First-principles data

r2SCAN+SOC predicts that C1 Lu1 S1 Sc1 (R3m, #160) has a volume of the conventional unit cell (hexagonal axes) of 195.1 Å³, a number of formula units Z of 3 and a volume per atom of 16.26 Å³.

r²SCAN predicts that Al2 N1 P1 (Pmn21, #31) has a volume of the unit cell (8 atoms) of 117.3 Å³.